According to r2SCAN, Ni8RhSe8 (space group Fm-3m) has a cell volume (68 atoms) of 1157 Å³.

At the r2SCAN level, B2 MgAg shows a cell volume (2 atoms) of 35.84 Å³ and a volume per atom of 17.92 Å³.

According to r2SCAN, Hf2ZrSnSe8 (space group I-42m) has a cell volume of 581.6 Å³ and a number of formula units Z of 2.

According to LDA, carbon dioxide phase I has a cell volume of 148.6 Å³ and a number of atoms in the cell of 12.

At the HSE12s+SOC level, Pt4AgPdSi2 (space group Cm) shows a cell volume of 239.4 Å³, a number of atoms in the cell of 16 and a volume per atom of 14.97 Å³.

According to PBEsol, YNi3Cu2 (space group P6/mmm, no. 191) has a cell volume of 80.67 Å³ and a number of formula units Z of 1.

At the PET-OMAD-S (machine-learned potential) level, K4CdP2 (space group R-3m, no. 166) shows a cell volume (hexagonal axes) of 735.4 Å³ and a number of atoms in the cell of 21.

According to r2SCAN, HfW2O6 (space group P42/mnm) has a cell volume (18 atoms) of 209.3 Å³ and a volume per atom of 11.63 Å³.

At the SevenNet-0 (machine-learned potential) level, lutetium nickel borocarbide (space group I4/mmm, no. 139) shows a cell volume of 126.8 Å³ and a number of atoms in the cell of 12.

According to PBE+D3(BJ), In8Te2Se5S (space group Pm, no. 6) has a cell volume of 491.8 Å³ and a number of atoms in the cell of 16.

According to r2SCAN, RuSiP3 (space group P-31c, no. 163) has a cell volume (Z = 4) of 298.2 Å³ and a volume per atom of 14.91 Å³.

At the r2SCAN+rVV10 level, RbYI3 (space group P63/mmc) shows a cell volume (Z = 2) of 416.8 Å³ and a volume per atom of 41.68 Å³.

According to HSE06, NaSnP (space group P6_3mc, no. 186) has a cell volume (6 atoms) of 153.5 Å³.

At the PBE level, TiCoNi2 (space group Amm2) shows a cell volume (Z = 8) of 372.5 Å³.

At the r2SCAN level, Y2Ag2Ga (space group Cmmm, no. 65) shows a cell volume of 222.6 Å³, a number of formula units Z of 2 and a volume per atom of 22.26 Å³.

At the optPBE-vdW level, TaMoN2 (space group Pmm2, no. 25) shows a cell volume of 42.77 Å³ and a number of formula units Z of 1.

According to PBEsol, MgBePb2P4 (space group I-4, no. 82) has a cell volume of 370.8 Å³ and a number of formula units Z of 2.

At the r2SCAN level, Hf2ZnN (space group Cmcm, no. 63) shows a cell volume of 239.3 Å³, a number of atoms in the cell of 16 and a volume per atom of 14.96 Å³.

According to PBEsol, barium monosulfide (space group Pm-3m, no. 221) has a cell volume (2 atoms) of 54.00 Å³.

At the PBE level, NbTa3Si4 (space group Pmmm, no. 47) shows a cell volume of 126.7 Å³ and a number of formula units Z of 1.

At the LDA level, cinnabar (HgS) (space group P3221) shows a cell volume of 127.7 Å³ and a number of atoms in the cell of 6.

According to r2SCAN+rVV10, La3YSe6 (space group R-3, no. 148) has a cell volume (hexagonal axes, 60 atoms) of 1942 Å³.

According to LAK, Ca2SiTe4 (space group I-42m, no. 121) has a cell volume of 613.8 Å³ and a number of formula units Z of 2.

At the HSE06 level, LaCoIr (space group Imma) shows a cell volume of 206.3 Å³, a number of atoms in the cell of 12 and a volume per atom of 17.19 Å³.